{"compound": "AcN4PZn2", "space_group": "I-42m", "system": "(100) in-plane biaxial strain of +1.5%", "method": "r²SCAN", "lowest optical phonon at the zone centre (negative if imaginary) [cm⁻¹]": 141.3, "mean electronic relative permittivity": 6.131, "long-wavelength refractive index (mean over directions)": 2.476}
{"compound": "Hf5S6Ti", "space_group": "P-62m", "system": "(0001) in-plane biaxial strain of +2%", "method": "PET-OMAD-S (machine-learned potential)", "lowest optical phonon at the zone centre (negative if imaginary) [cm⁻¹]": 112.9}
{"compound": "AlCo2Ni", "space_group": "P4/mmm", "system": "-3% uniaxial deformation along [110]", "method": "HSE03", "lowest optical phonon at the zone centre (negative if imaginary) [cm⁻¹]": 171.9}
{"compound": "YScCu2O4", "space_group": "P-3m1", "method": "r2SCAN+D3(BJ)", "lowest optical phonon at the zone centre (negative if imaginary) [cm⁻¹]": 42.02, "mean electronic relative permittivity": 5.107, "long-wavelength refractive index (mean over directions)": 2.260, "birefringence (extraordinary less ordinary index)": -0.174}
{"compound": "Se3TeTiZr", "space_group": "P3m1", "method": "r2SCAN+rVV10", "lowest optical phonon at the zone centre (negative if imaginary) [cm⁻¹]": 24.98}
{"compound": "CdPbF6", "space_group": "R-3", "method": "PBEsol", "lowest optical phonon at the zone centre (negative if imaginary) [cm⁻¹]": 92.40, "mean electronic relative permittivity": 2.713, "long-wavelength refractive index (mean over directions)": 1.647, "birefringence (extraordinary less ordinary index)": 0.033}
{"compound": "CaInGe", "space_group": "P3m1", "method": "PET-OMAD-S (machine-learned potential)", "lowest optical phonon at the zone centre (negative if imaginary) [cm⁻¹]": 110.8}
{"compound": "ordered GeS1.5Se0.5", "space_group": "Pm", "method": "LDA", "lowest optical phonon at the zone centre (negative if imaginary) [cm⁻¹]": 96.51}
{"compound": "VMn2", "space_group": "I4/mmm", "method": "optB88-vdW", "lowest optical phonon at the zone centre (negative if imaginary) [cm⁻¹]": 160.8}
{"compound": "Hf2NiW", "space_group": "P4/mmm", "method": "PBEsol", "lowest optical phonon at the zone centre (negative if imaginary) [cm⁻¹]": 91.43}
{"compound": "BaMgPd2", "space_group": "R-3m", "method": "HSE06", "lowest optical phonon at the zone centre (negative if imaginary) [cm⁻¹]": 57.31}
{"compound": "Cu2GeSSe2", "space_group": "Cmc21", "system": "+2.4% (010) biaxial strain, out-of-plane dimension fixed", "method": "MACE-MPA-0 (machine-learned potential)", "lowest optical phonon at the zone centre (negative if imaginary) [cm⁻¹]": 49.93}
{"compound": "CsSnSb", "space_group": "P63mc", "method": "vdW-DF-C09", "lowest optical phonon at the zone centre (negative if imaginary) [cm⁻¹]": 35.42}
{"compound": "Cs2Nb2TeSSe4", "space_group": "P1", "method": "PBEsol", "lowest optical phonon at the zone centre (negative if imaginary) [cm⁻¹]": 31.75}
{"compound": "Cd3HgS2Se2", "space_group": "R3m", "system": "(10-10) in-plane biaxial strain of +2%", "method": "HSE06", "lowest optical phonon at the zone centre (negative if imaginary) [cm⁻¹]": 26.13}
{"compound": "Au4Ba2GaIn2Zn", "space_group": "C222", "method": "MACE-MPA-0 (machine-learned potential)", "lowest optical phonon at the zone centre (negative if imaginary) [cm⁻¹]": 25.17}
{"compound": "Cd2GaNaSe4", "space_group": "I-4", "method": "r²SCAN", "lowest optical phonon at the zone centre (negative if imaginary) [cm⁻¹]": 44.42, "mean electronic relative permittivity": 5.738, "long-wavelength refractive index (mean over directions)": 2.396}
{"compound": "chalcopyrite CuInS2", "space_group": "I-42d", "method": "r²SCAN", "lowest optical phonon at the zone centre (negative if imaginary) [cm⁻¹]": 71.94, "mean lattice thermal conductivity at 300 K [W/(m K)]": 9.182, "lattice thermal conductivity across the c axis at 300 K [W/(m K)]": 9.055, "lattice thermal conductivity along the c axis at 300 K [W/(m K)]": 9.436, "mean lattice thermal conductivity at 300 K with a single isotope of each element [W/(m K)]": 9.219, "expt.": "thermal conductivity 0.037 W/(cm K), or 3.7 W/(m K) (chalcopyrite)"}
{"compound": "CdI6Pb2", "space_group": "P-31m", "system": "P = 3 GPa", "method": "CHGNet 0.3.0+D3(BJ) (machine-learned potential)", "remark": "doubtful: it relaxed to a cell whose proportions differ from the given one's by over 8%", "lowest optical phonon at the zone centre (negative if imaginary) [cm⁻¹]": 25.79}
{"compound": "AgAl3Ti2", "space_group": "Cmmm", "system": "(010) in-plane biaxial strain of -0.75%", "method": "HSE06", "lowest optical phonon at the zone centre (negative if imaginary) [cm⁻¹]": 116.2}
{"compound": "AgAlTiZn", "space_group": "F-43m", "method": "HSE03+SOC", "lowest optical phonon at the zone centre (negative if imaginary) [cm⁻¹]": 126.4}
{"compound": "ClF3PdTl2", "space_group": "Amm2", "method": "PBEsol", "lowest optical phonon at the zone centre (negative if imaginary) [cm⁻¹]": 25.56}
{"compound": "Nb5Ti", "space_group": "Cmmm", "method": "SevenNet-l3i5 (machine-learned potential)", "remark": "doubtful: it relaxed to a cell whose proportions differ from the given one's by over 8%", "lowest optical phonon at the zone centre (negative if imaginary) [cm⁻¹]": 86.41}
{"compound": "Ga2O3", "space_group": "Pnnm", "method": "PBEsol", "lowest optical phonon at the zone centre (negative if imaginary) [cm⁻¹]": -135.8}
{"compound": "Cu4HfPd", "space_group": "F-43m", "method": "r²SCAN", "lowest optical phonon at the zone centre (negative if imaginary) [cm⁻¹]": 111.4}
{"compound": "PdPtTe4", "space_group": "P21/c", "method": "r2SCAN+rVV10", "lowest optical phonon at the zone centre (negative if imaginary) [cm⁻¹]": 59.47}
{"compound": "NiRu2Y3", "space_group": "P4/mmm", "system": "(110) in-plane biaxial strain of -1%", "method": "SevenNet-0 (machine-learned potential)", "lowest optical phonon at the zone centre (negative if imaginary) [cm⁻¹]": 54.48}
{"compound": "Al2PtSiSr", "space_group": "I4mm", "method": "PET-OMAD-S (machine-learned potential)", "lowest optical phonon at the zone centre (negative if imaginary) [cm⁻¹]": 111.1}
{"compound": "Sr2AuSb", "space_group": "Amm2", "method": "PET-OMat-S (machine-learned potential)", "lowest optical phonon at the zone centre (negative if imaginary) [cm⁻¹]": 49.96}
{"compound": "ordered In0.2Al0.8Sb", "space_group": "I-4", "method": "SevenNet-l3i5 (machine-learned potential)", "lowest optical phonon at the zone centre (negative if imaginary) [cm⁻¹]": 56.72}
{"compound": "ordered Ba0.2Sr0.8O", "space_group": "C2/m", "method": "PET-OMAD-S (machine-learned potential)", "lowest optical phonon at the zone centre (negative if imaginary) [cm⁻¹]": 69.32, "mean lattice thermal conductivity at 300 K [W/(m K)]": 2.809, "mean lattice thermal conductivity at 300 K with a single isotope of each element [W/(m K)]": 2.812}
{"compound": "BMg3N3", "space_group": "P4/mmm", "system": "+2.4% uniaxial deformation along [110]", "method": "r²SCAN", "lowest optical phonon at the zone centre (negative if imaginary) [cm⁻¹]": 146.1, "mean lattice thermal conductivity at 300 K [W/(m K)]": 13.27, "lattice thermal conductivity across the c axis at 300 K [W/(m K)]": 15.08, "lattice thermal conductivity along the c axis at 300 K [W/(m K)]": 9.653, "mean lattice thermal conductivity at 300 K with a single isotope of each element [W/(m K)]": 13.58}